Simulation summary

MACE-MPA-0 (machine-learned potential) run on AlInAsSb in Pmm2, #25 finished: cell volume = 117.7 Å³, number of atoms in the cell = 4
CHGNet 0.3.0 (machine-learned potential) run on rhombohedral BiFeO3 finished: unit cell volume (hexagonal axes, Z = 6) = 385.0 Å³, volume per atom = 12.83 Å³
DFT-PBEsol run on Au2CdMnCl6 in R3, #146 finished: unit cell volume (hexagonal axes) = 692.7 Å³, number of atoms in the cell = 30
PET-OMat-S (machine-learned potential) run on inverse perovskite Sc3InC finished: unit cell volume (Z = 1) = 94.59 Å³, volume per atom = 18.92 Å³